DFT results

Calculations on trigonal AlInAg2O4 (No. 164) with AMSET without the carriers' screening of phonons (r2SCAN's bands fitted to HSE06's, with spin-orbit coupling) yield a relative contribution of polar optical phonons to hole scattering in the pure crystal at 600 K of 69 %, a best-to-worst-axis S²σ ratio at 600 K from AMSET, at the hole concentration that maximises the best-axis S²σ of 2.6, a p-type PF_max (AMSET, best axis, 600 K) of 21.3 μW/(cm K²), a σ (p = 10¹⁹ cm⁻³, 600 K, AMSET) of 4 S/cm and a μ_h (p = 10¹⁹ cm⁻³, 600 K, AMSET) of 3 cm²/(V s).
With AMSET without the carriers' screening of phonons (r2SCAN's bands fitted to HSE06's, with spin-orbit coupling), we obtain for rhombohedral LiGe3SbTe5 (No. 160) (temperature: 600, bands: hse06, carriers: holes, doping: 19) a relative contribution of polar optical phonons to hole scattering in the pure crystal at 600 K of 82 %, an intrinsic hole–polar-phonon scattering rate at 600 K of 84.6 per ps, a σ (p = 10¹⁹ cm⁻³, 600 K, AMSET) of 66 S/cm and a S (AMSET, p = 10¹⁹ cm⁻³, T = 600 K) of 323 uV/K.
Calculations on cubic Al5CuS8 (No. 216) with AMSET without the carriers' screening of phonons (r2SCAN's bands fitted to HSE06's, with spin-orbit coupling) yield a relative contribution of polar optical phonons to hole scattering in the pure crystal at 600 K of 91 %, a best-to-worst-axis S²σ ratio at 600 K from AMSET, at the hole concentration that maximises the best-axis S²σ of 1.0, a p-type PF_max (AMSET, best axis, 600 K) of 13.8 μW/(cm K²), a σ (p = 10¹⁹ cm⁻³, 600 K, AMSET) of 5 S/cm and a μ_h (p = 10¹⁹ cm⁻³, 600 K, AMSET) of 3 cm²/(V s).